We ran r2SCAN meta-GGA on orthorhombic NbHf3B4 (space group Amm2, no. 38) and found that its volume-normalized absorption cross section of a small nanosphere in water (400–700 nm) is 14 μm²/μm³ and its volume-normalized absorption cross section of a small nanosphere in water (700–1350 nm) is 5.5 μm²/μm³. We ran r2SCAN meta-GGA on rhombohedral Ga2Ag4MgCa (space group R-3m, no. 166) and found that its volume-normalized absorption cross section of a small nanosphere in water (400–700 nm) is 21 μm²/μm³ and its volume-normalized absorption cross section of a small nanosphere in water (700–1350 nm) is 3.8 μm²/μm³. We ran r2SCAN meta-GGA on tetragonal MoSc4Si3 (space group I4/mcm, no. 140) and found that its volume-normalized absorption cross section of a small nanosphere in water (400–700 nm) is 14 μm²/μm³ and its volume-normalized absorption cross section of a small nanosphere in water (700–1350 nm) is 6.6 μm²/μm³. We ran r2SCAN meta-GGA on cubic Y4SiSe3 (space group Pm-3m, no. 221) and found that its volume-normalized absorption cross section of a small nanosphere in water (400–700 nm) is 21 μm²/μm³ and its volume-normalized absorption cross section of a small nanosphere in water (700–1350 nm) is 17 μm²/μm³. We ran r2SCAN meta-GGA on Ca2Mg2Cu (space group Cmc21) and found that its volume-normalized absorption cross section of a small nanosphere in water (400–700 nm) is 33 μm²/μm³ and its volume-normalized absorption cross section of a small nanosphere in water (700–1350 nm) is 3.2 μm²/μm³. We ran r2SCAN meta-GGA on tetragonal Ga9Ru5Ca2 (space group I4/mmm, no. 139) and found that its volume-normalized absorption cross section of a small nanosphere in water (400–700 nm) is 13 μm²/μm³ and its volume-normalized absorption cross section of a small nanosphere in water (700–1350 nm) is 4.0 μm²/μm³. When tetragonal AuPt9Sc2 (space group P4/mmm, no. 123) is calculated with r2SCAN meta-GGA, the volume-normalized absorption cross section of a small nanosphere in water (400–700 nm) is 12 μm²/μm³ and the volume-normalized absorption cross section of a small nanosphere in water (700–1350 nm) is 4.8 μm²/μm³. When orthorhombic Pt7La4 (space group C222, no. 21) is calculated with r2SCAN meta-GGA, the volume-normalized absorption cross section of a small nanosphere in water (400–700 nm) is 12 μm²/μm³ and the volume-normalized absorption cross section of a small nanosphere in water (700–1350 nm) is 6.9 μm²/μm³. When tetragonal Ga5Mn2Nb (space group I4/mmm, no. 139) is calculated with r2SCAN meta-GGA, the volume-normalized absorption cross section of a small nanosphere in water (400–700 nm) is 11 μm²/μm³ and the volume-normalized absorption cross section of a small nanosphere in water (700–1350 nm) is 4.0 μm²/μm³. We ran r2SCAN meta-GGA on IrB (space group P-6m2) and found that its volume-normalized absorption cross section of a small nanosphere in water (400–700 nm) is 12 μm²/μm³ and its volume-normalized absorption cross section of a small nanosphere in water (700–1350 nm) is 5.0 μm²/μm³. When orthorhombic ordered TaW0.25Mo0.75 (space group Pmmm, no. 47) is calculated with r2SCAN meta-GGA, the volume-normalized absorption cross section of a small nanosphere in water (400–700 nm) is 14 μm²/μm³ and the volume-normalized absorption cross section of a small nanosphere in water (700–1350 nm) is 4.2 μm²/μm³. When YbPt3Ga2 (space group P6/mmm) is calculated with r2SCAN meta-GGA, the volume-normalized absorption cross section of a small nanosphere in water (400–700 nm) is 20 μm²/μm³ and the volume-normalized absorption cross section of a small nanosphere in water (700–1350 nm) is 4.7 μm²/μm³. When monoclinic Ir2Sr2Si2B (space group C2/m, no. 12) is calculated with r2SCAN meta-GGA, the volume-normalized absorption cross section of a small nanosphere in water (400–700 nm) is 16 μm²/μm³ and the volume-normalized absorption cross section of a small nanosphere in water (700–1350 nm) is 8.1 μm²/μm³. When PtSnTe4 (space group P2/m) is calculated with r2SCAN+rVV10, the volume-normalized absorption cross section of a small nanosphere in water (400–700 nm) is 16 μm²/μm³ and the volume-normalized absorption cross section of a small nanosphere in water (700–1350 nm) is 3.2 μm²/μm³. When ZrRhZnAl (space group F-43m) is calculated with r2SCAN meta-GGA, the volume-normalized absorption cross section of a small nanosphere in water (400–700 nm) is 11 μm²/μm³ and the volume-normalized absorption cross section of a small nanosphere in water (700–1350 nm) is 2.3 μm²/μm³. When monoclinic SnLa6S5 (space group C2/m, no. 12) is calculated with r2SCAN+rVV10, the volume-normalized absorption cross section of a small nanosphere in water (400–700 nm) is 23 μm²/μm³ and the volume-normalized absorption cross section of a small nanosphere in water (700–1350 nm) is 17 μm²/μm³.